First-principles data

- CaMn2P2 [I4/mmm], +0.5% biaxial strain in the (001) plane: PBEsol+DMFT electronic heat capacity coefficient γ 44.735 mJ/(mol K²)
- BaCa₂MgZn₄ [R3̄m, #166]: r²SCAN energy above hull 126 meV/atom, cohesive energy 1.86 eV/atom, states at Fermi level 0.82 per eV per atom, unenhanced Sommerfeld coefficient 15.52 mJ/(mol K²), density 3.92 g/cm³
- ScNi₄Al₈ [I4/mmm, #139]: r²SCAN energy above hull 8 meV/atom, cohesive energy 4.56 eV/atom, states at Fermi level 0.34 per eV per atom, unenhanced Sommerfeld coefficient 10.3 mJ/(mol K²), density 4.60 g/cm³
- Ti₃As [I4̄, #82]: r²SCAN energy above hull 0.0 meV/atom, cohesive energy 4.97 eV/atom, states at Fermi level 0.60 per eV per atom, unenhanced Sommerfeld coefficient 5.72 mJ/(mol K²), density 5.55 g/cm³
- V₃B₂ [P4/mbm, #127]: r²SCAN vibrational entropy (50 K) 0.5 J/(mol K), vibrational entropy (100 K) 7.5 J/(mol K), vibrational entropy (200 K) 36.5 J/(mol K), vibrational entropy (298 K) 67.5 J/(mol K), vibrational entropy (600 K) 139.5 J/(mol K), vibrational entropy (1000 K) 199.5 J/(mol K)
- Sr₂Rh₂GeSi [P4mm, #99]: r2SCAN+rVV10 energy above hull 36 meV/atom, cohesive energy 4.86 eV/atom, states at Fermi level 0.45 per eV per atom, unenhanced Sommerfeld coefficient 6.30 mJ/(mol K²), density 5.45 g/cm³
- MoFe₂Pt [I4̄m2, #119]: PBEsol+DMFT electronic heat capacity coefficient γ 33.964 mJ/(mol K²)
- ZrMn2 [P63/mmc]: r²SCAN vibrational entropy (50 K) 5.1 J/(mol K), vibrational entropy (100 K) 25.5 J/(mol K), vibrational entropy (200 K) 64.2 J/(mol K), vibrational entropy (298 K) 91.2 J/(mol K), vibrational entropy (600 K) 141.6 J/(mol K), vibrational entropy (1000 K) 179.4 J/(mol K)
- SrAsF₅ [Pbcm, #57]: r²SCAN isochoric heat capacity (50 K) 39.9 J/(mol K), isochoric heat capacity (100 K) 84.7 J/(mol K), isochoric heat capacity (200 K) 133.0 J/(mol K), isochoric heat capacity (298 K) 151.9 J/(mol K), isochoric heat capacity (600 K) 168.0 J/(mol K), isochoric heat capacity (1000 K) 172.2 J/(mol K)
- MgB₄ [Pnma, #62]: r2SCAN, harmonic, at constant volume harmonic heat capacity at 298 K by r2SCAN 68.0 J/(mol K); vs experiment: heat capacity 16.78 cal/(mol K) (293 K)
- Sr₂In₅Sn [I4mm, #107]: r²SCAN energy above hull 54 meV/atom, cohesive energy 2.79 eV/atom, states at Fermi level 0.35 per eV per atom, unenhanced Sommerfeld coefficient 6.56 mJ/(mol K²), density 6.02 g/cm³, formation energy with spin-orbit coupling -0.442 eV/atom
- Y₂MnF₈ [C2/m, #12]: r2SCAN+U isochoric heat capacity (50 K) 34 J/(mol K), isochoric heat capacity (100 K) 109 J/(mol K), isochoric heat capacity (200 K) 201 J/(mol K), isochoric heat capacity (298 K) 235 J/(mol K), isochoric heat capacity (600 K) 264 J/(mol K), isochoric heat capacity (1000 K) 271 J/(mol K)